- Ti2GaP3 (P-6m2): LDA unit cell volume (6 atoms) 91.58 Å³
- Ta3MoC4 (Pmmm): LDA cell volume V 85.15 Å³, number of atoms in the cell 8
- CuZnO2 (P-6m2): GGA-PBE cell volume V (4 atoms) 46.00 Å³, volume per atom 11.50 Å³
- Pd2NiGe4 (R-3m): HSE unit cell volume (hexagonal axes, 21 atoms) 342.5 Å³, volume per atom 16.31 Å³
- rock-salt ZrN: r²SCAN volume of the unit cell (8 atoms) 96.56 Å³
- ScOs2 (P63/mmc): GGA-PBEsol conventional cell volume 194.6 Å³, number of formula units Z 4, volume per atom 16.22 Å³
- NbMoGe2Si2 (No. 38): GGA-PBEsol cell volume 175.4 Å³, number of atoms in the cell 12, volume per atom 14.62 Å³
- HfTi3Zn4 (No. 139): SevenNet-l3i5 (machine-learned potential) (remark: doubtful: it relaxed to a cell whose proportions differ from the given one's by over 8%) unit cell volume 260.3 Å³, number of formula units Z 2
- C15 LuCo2: GGA-PBE unit cell volume 353.8 Å³, number of formula units Z 8
- In2GaP3 (P3m1): MACE-MPA-0 (machine-learned potential) unit-cell volume (Z = 1) 149.0 Å³
- TiNi6As (No. 123): r²SCAN unit cell volume (Z = 1) 90.40 Å³, volume per atom 11.30 Å³
- Sc4BiP3 (No. 194): r²SCAN unit cell volume (Z = 2) 329.3 Å³
- HfMnPt2 (No. 123): SCAN+rVV10 unit cell volume 60.50 Å³, number of formula units Z 1
- Si2CGe (No. 156): r²SCAN+SOC volume of the unit cell 60.86 Å³, number of atoms in the cell 4
- GaAl3O6 (No. 148): GGA-PBEsol unit cell volume (hexagonal axes) 280.1 Å³, number of formula units Z 3, volume per atom 9.335 Å³
- ZrSiC2 (No. 160): PET-OMAD-S (machine-learned potential) volume of the conventional unit cell (hexagonal axes, 12 atoms) 158.6 Å³, volume per atom 13.22 Å³